DFT results

| Crystal | Symmetry | Theory | Calculated E_g^dir (G0W0+SOC) [eV] | Calculated ΔE_g (direct minus fundamental, SOC-corrected G0W0) [eV] |
|---|---|---|---|---|
| Al₂CTe | #122 | G0W0@r²SCAN (with r²SCAN's spin-orbit coupling added) | 1.60 | 0.00 |
| Cs₂BeSiTe₂Se₂ | #5 | G0W0@r²SCAN (with r²SCAN's spin-orbit coupling added) | 3.69 | 0.10 |
| spinel Y₂CdSe₄ | - | G0W0@r²SCAN (with r²SCAN's spin-orbit coupling added) | 1.89 | 0.00 |